Simulation summary

Q: What does DFT (PBE) give for hexagonal LuNi<sub>5</sub> (space group P6/mmm)?
A: The conventional cell volume is 80.21 Å³ and the number of atoms in the cell is 6.

Task: estimate the DFT (r2SCAN) result for trigonal ScGa<sub>4</sub>AlAs<sub>6</sub> (space group P3m1).
Answer: conventional cell volume (12 atoms) 283.9 Å³

Q: What does hybrid DFT (HSE06) give for orthorhombic K<sub>2</sub>SrO<sub>2</sub> (space group Ibam)?
A: The conventional cell volume (Z = 4) is 458.4 Å³.

Q: What does hybrid DFT (HSE06) give for Mg2ZnCd3Se4Te2 (space group Cm)?
A: The conventional cell volume (24 atoms) is 703.7 Å³.